Calculated properties

DFT-HSE06 gives Pb₂PdLa in No. 63 (remark: without LO-TO splitting) a highest optical phonon frequency at Γ of 181 1/cm.

DFT-r2SCAN predicts that BiLaO₄ in No. 14 (remark: without LO-TO splitting) has a highest optical phonon frequency at Γ of 644 1/cm.